Calculated properties

With WC, we obtain for SbF3 (space group Fm-3m) a volume of the conventional unit cell of 177.9 Å³, a number of atoms in the cell of 16 and a volume per atom of 11.12 Å³.
With r2SCAN+rVV10, we obtain for rhombohedral CoAlGe2Te6 (space group R3, No. 146) a cell volume V (hexagonal axes, 30 atoms) of 828.3 Å³ and a volume per atom of 27.61 Å³.
With DFT-r2SCAN, we obtain for orthorhombic Y2Ru3Si3 (space group Pmmn, No. 59) a unit-cell volume of 284.0 Å³ and a number of atoms in the cell of 16.
Calculations on tetragonal Y2Co3P4 (space group P-4m2, No. 115) with DFT-r2SCAN yield a cell volume (Z = 1) of 133.8 Å³.